Computed values

crystal	symmetry	method	remark	result
CdHgZnS3	Pmm2	Stillinger-Weber (force field)	-	cell volume V 277.3 Å³; number of atoms in the cell 12
tetragonal Pt<sub>12</sub>SiGe<sub>3</sub>	P-42m, No. 111	PET-OMat-S (machine-learned potential)	-	unit cell volume 247.8 Å³; number of formula units Z 1; volume per atom 15.48 Å³
orthorhombic Ge<sub>3</sub>Si	Imm2, No. 44	PET-MAD-S 1.6 (machine-learned potential)	-	volume of the unit cell 354.3 Å³; number of atoms in the cell 16
NbFeRu2	Fm-3m	r2SCAN meta-GGA	-	cell volume V (16 atoms) 233.0 Å³
ScPt4Al3	R-3m	r2SCAN meta-GGA	-	cell volume V (hexagonal axes, Z = 3) 375.6 Å³
tetragonal copper magnesium tin telluride Cu<sub>2</sub>MgSnTe<sub>4</sub>	I-4, No. 82	r2SCAN+rVV10	-	conventional cell volume (Z = 2) 472.3 Å³; volume per atom 29.52 Å³
2H-tungsten diselenide	-	r2SCAN+D3(BJ)	-	conventional cell volume 123.2 Å³; number of formula units Z 2; volume per atom 20.54 Å³
tetragonal LiAgPb<sub>2</sub>Te<sub>2</sub>F<sub>2</sub>	P-4m2, No. 115	DFT-LDA	-	unit-cell volume (Z = 1) 165.5 Å³; volume per atom 20.68 Å³
tetragonal Cr-Fe-Pd compound CrFePd<sub>6</sub>	I4mm, No. 107	DFT-LDA	doubtful: the run may have ended in a false, metastable or unconverged electronic or spin state	cell volume (16 atoms) 215.1 Å³
ThZnP2	P3m1	r2SCAN meta-GGA	-	cell volume V 95.64 Å³; number of atoms in the cell 4
rhombohedral strontium magnesium platinum oxide Sr<sub>3</sub>MgPtO<sub>6</sub>	R-3c, No. 167	PET-OMat-S (machine-learned potential)	-	unit cell volume (hexagonal axes, Z = 6) 920.6 Å³; volume per atom 13.95 Å³
orthorhombic Cs<sub>2</sub>Li<sub>2</sub>MgZnS<sub>4</sub>	C222, No. 21	PBEsol+D3(BJ)	-	cell volume V 439.4 Å³; number of formula units Z 2